First-principles data

Calculations on orthorhombic Tb₆Ni₂Ga [#71] with r2SCAN yield a bulk modulus B0 of 60 GPa.
Calculations on hexagonal Ca₃AgIn₃Sn₂ [#189] with r2SCAN yield a bulk modulus B0 of 49 GPa.
Calculations on La2CoAgZn [P4/mmm] with r2SCAN yield a bulk modulus B0 of 57 GPa.
Calculations on tetragonal Ag₄SbSe₅ [#87] with r2SCAN yield a bulk modulus B0 of 69 GPa.
Calculations on orthorhombic CaLaCu₄ [#44] with PBEsol yield a bulk modulus B0 of 70 GPa.
With r2SCAN, we obtain for Y2RhPt3In2 [P3m1] a bulk modulus B0 of 133 GPa.
With PET-OMAD-S (machine-learned potential), we obtain for BePb3Sn2Te6 [C2/m] a bulk modulus B0 of 35 GPa.
Calculations on Ga3Al2N3P2 [R3m] with PET-OMAD-S (machine-learned potential) yield a bulk modulus B0 of 122 GPa.
With r2SCAN, we obtain for chalcopyrite BeSiAs₂ [#122] a bulk modulus B0 of 84 GPa.
Calculations on orthorhombic Hf₃BeN [#63] with r2SCAN yield a bulk modulus B0 of 159 GPa.
With r2SCAN, we obtain for orthorhombic LuHf₅Si₄ [#38] a bulk modulus B0 of 135 GPa.
With r2SCAN, we obtain for VW2Al8 [C2/m] a bulk modulus B0 of 142 GPa.
With PET-OMat-S (machine-learned potential), we obtain for hexagonal BaNiCu [#187] a bulk modulus B0 of 48 GPa.
Calculations on monoclinic ordered CdS₀.₂₅Se₀.₅Te₀.₂₅ [#8] with SevenNet-0 (machine-learned potential) yield a bulk modulus B0 of 41 GPa.
Calculations on trigonal Y₂HfN₃ [#164] with r2SCAN yield a bulk modulus B0 of 205 GPa.
With r2SCAN, we obtain for orthorhombic Ag₂PS₃ [#19] a bulk modulus B0 of 35 GPa.
Calculations on LiMgPdSn-type MnFeCoSi with r2SCAN yield a bulk modulus B0 of 238 GPa.
With PET-OMAD-S (machine-learned potential), we obtain for Ga2Al2BSb5 [R3m] a bulk modulus B0 of 55 GPa.
With r2SCAN, we obtain for trigonal Mo₃Fe₈Ru [#156] a bulk modulus B0 of 189 GPa.
With LDA, we obtain for cubic ErPdBi [#216] a bulk modulus B0 of 101 GPa.
With MACE-MPA-0 (machine-learned potential), we obtain for orthorhombic Co₅SnAs₂ [#71] a bulk modulus B0 of 156 GPa.
Calculations on cubic Laves phase LaAl₂ with r²SCAN+rVV10 yield a bulk modulus B0 of 72 GPa. Experiment gives it a bulk modulus of 69 GPa.
Calculations on Cr8MgGa [P-1] with PBEsol yield a bulk modulus B0 of 216 GPa.
With r2SCAN, we obtain for orthorhombic La₃Pd₄Si₄ [#71] a bulk modulus B0 of 109 GPa.
Calculations on tetragonal Sc₄TaRu₅ [#123] with r2SCAN yield a bulk modulus B0 of 173 GPa.
With r2SCAN, we obtain for hexagonal Zr₃PdAl₃Ge₂ [#189] a bulk modulus B0 of 131 GPa.
Calculations on tetragonal Ni₆IrZn [#123] with r2SCAN yield a bulk modulus B0 of 213 GPa.
With r2SCAN, we obtain for Pd3Pt2Au [P4/mmm] a bulk modulus B0 of 202 GPa.
Calculations on tetragonal CaZrBi [#129] with r²SCAN+rVV10 yield a bulk modulus B0 of 61 GPa.
With r2SCAN, we obtain for tetragonal BaMgAu [#129] a bulk modulus B0 of 18 GPa.
Calculations on orthorhombic BaNi₂Ga₃ [#63] with r2SCAN yield a bulk modulus B0 of 91 GPa.
Calculations on trigonal Y₃Rh₂Cu [#164] with r2SCAN yield a bulk modulus B0 of 101 GPa.